With r2SCAN, we obtain for Ca3Ag2Sn4 (C2/m) a CIELAB lightness L* of 74, a color coordinate a* of -1, a b* of -7 and a chroma C* of 7. With HSE06 + spin-orbit coupling, we obtain for holes in cubic Ca6HfS8 (Fm-3m, #225) a maximum PF/τ at 300 K of 8.4 ×10¹⁰ W/(m K² s), a maximum PF/τ at 600 K of 25 ×10¹⁰ W/(m K² s) and a maximum PF/τ at 900 K of 36 ×10¹⁰ W/(m K² s). Calculations on orthorhombic PbZrO3 (011) (O termination above O and O, from the bulk band edges) with HSE06 yield a surface electron affinity (EA) of 2.73 eV. Calculations on electrons in tetragonal Sr2Sc2O5 (P4/mmm, #123) with HSE06 + spin-orbit coupling yield a maximum PF/τ at 300 K of 3.6 ×10¹⁰ W/(m K² s), a maximum PF/τ at 600 K of 9.7 ×10¹⁰ W/(m K² s) and a maximum PF/τ at 900 K of 17 ×10¹⁰ W/(m K² s). With r2SCAN, we obtain for monoclinic Tl3Mn2CrSe6 (C2/m, #12) a computed E_gap of 0.00 eV. With r2SCAN, we obtain for trigonal Hf2Co3CuAl2 (P3m1, #156) a logarithmic volume derivative of the magnetic moment of 2.37 and a bulk modulus of 143 GPa. Calculations on Hf2ReRh (Fm-3m) with r2SCAN yield an intraband plasma frequency of 2.98 eV, a r.m.s. Fermi speed of 5.40 ×10⁵ m/s and a product of resistivity and mean free path of 31.7 ×10⁻¹⁶ Ω m². With HSE06, we obtain for orthorhombic CsRb2Ba2Br7 (Imm2, #44) a computed E_gap of 5.32 eV. With r2SCAN + spin-orbit coupling, we obtain for tetragonal NiPdCu (I4mm, #107) an orbital magnetic moment of nickel with spins along [0 2 −3] of 0.068 μ_B, an orbital magnetic moment of palladium with spins along [0 2 −3] of 0.018 μ_B, an orbital magnetic moment of nickel with spins along [0 1 0.04] of 0.069 μ_B and an orbital magnetic moment of palladium with spins along [0 1 0.04] of 0.015 μ_B. With r2SCAN, we obtain for Mo2Fe3Ge (R-3m) a bare intraband plasma frequency ħω_p of 3.80 eV, a lowest bare plasma energy over all polarisations of 3.39 eV, a lowest plasmon excitation energy of 20.96 eV, an αs (opaque sample) of 40 %, a visible light transmittance of a 10 nm film of 17 % and a spectral extent of optical hyperbolicity of 0.00 eV. Calculations on BaSrCa2Pt (P4/mmm) with r2SCAN yield an ε2^inter(0.5 eV) of 29, an ε2^inter(0.75 eV) of 24, an ε2^inter(1 eV) of 20, an ε2^inter(1.25 eV) of 19, an ε2^inter(1.5 eV) of 15 and an ε2^inter(2 eV) of 9.1. Calculations on rhombohedral Ag4Sn2Se5 (10-11) (R-3m, #166) (7.2 Å thin film) with SCAN+rVV10 (remark: doubtful: it includes the strain energy of another functional's geometry) yield a surface energy σ of 0.21 J/m^2.